Calculated properties

Formula  Space group  Functional  Mean Bader charge (Ta) [e]  Mean Bader charge (W) [e]
Ta4W3  I4/mmm  r²SCAN  0.38  -0.51